Calculated properties

r2SCAN predicts that Gd3InO6 (Cmc21) (at 600 K) has a 50% quantile of the κ_L-weighted phonon frequency distribution of 46 cm-1 and a 90% quantile of the κ_L-weighted phonon frequency distribution of 155 cm-1.
r²SCAN+U gives MnO6RhTe (P-31c) (at 300 K) a 50% quantile of the κ_L-weighted phonon frequency distribution of 76 cm-1 and a 90% quantile of the κ_L-weighted phonon frequency distribution of 174 cm-1.
r2SCAN gives monazite-type CrO4Sr (at 300 K) a 50% quantile of the κ_L-weighted phonon frequency distribution of 48 cm-1 and a 90% quantile of the κ_L-weighted phonon frequency distribution of 158 cm-1.
r2SCAN gives Ba2FO3Sc (I4mm) (at 300 K) a 50% quantile of the κ_L-weighted phonon frequency distribution of 54 cm-1 and a 90% quantile of the κ_L-weighted phonon frequency distribution of 324 cm-1.